DFT results

Sr2FePtSn6 (Amm2) was studied in PBEsol+DMFT, where its electronic heat capacity coefficient equals 11.28 mJ/(mol K²).